| Formula | Symmetry | System | Functional | Remark | Result |
|---|---|---|---|---|---|
| tetragonal FeNbHf$_2$ | P4/mmm | - | r2SCAN | - | calculated E$_g$^SOC 0.00 eV |
| Pa-3 MgTe2(100) on Fm-3m CaTe(100) | - | - | r2SCAN+rVV10 with HSE06 band edges | - | VBO (MgTe$_2$ − CaTe) -0.344 eV; CBO (MgTe$_2$ − CaTe) -0.626 eV |
| monoclinic Ac$_2$OC$_2$N$_4$ | C2/c | - | r2SCAN+SOC | - | spin splitting of the valence band 0.00 meV; VB spin-splitting coefficient α 0.00 eV Å; conduction band spin-splitting energy 0.00 meV; conduction-band spin-splitting coefficient α 0.00 eV Å |
| monoclinic ZrHg$_3$Se$_2$Cl$_6$ | P2$_1$/c | - | r2SCAN+rVV10 | - | rms vibrational amplitude of mercury along a single axis at T = 298 K 0.167 angstrom; rms vibrational amplitude of zirconium along a single axis at T = 298 K 0.124 angstrom; rms vibrational amplitude of selenium along a single axis at T = 298 K 0.146 angstrom; rms vibrational amplitude of chlorine along a single axis at T = 298 K 0.170 angstrom |
| Zr3RhN | Cmcm | (110) surface, 9.4 Å film | r2SCAN+SOC | doubtful: it includes the strain energy of another functional's geometry | E$_{surf}$ 2.07 J/m2 |
| tetragonal thallous fluoride | P4/nmm | carriers: holes | HSE06 | - | HSE06 minimum direct VB1–VB2 splitting near the VBM 1.25 eV |
| orthorhombic ScCuBaSe$_3$ | Cmcm | - | HSE06 | - | calculated smallest direct gap 1.74 eV; calculated E$_g$^SOC 1.34 eV |
| trigonal Bi$_2$Ge$_2$Se$_5$ | P$\bar{3}$m1 | - | r2SCAN+rVV10 | - | E$_f$ -0.31 eV/atom |